[r2SCAN+rVV10] monoclinic In6ICl5 [C2/m, No. 12]: unit cell volume = 733.7 Å³, number of formula units Z = 2, volume per atom = 30.57 Å³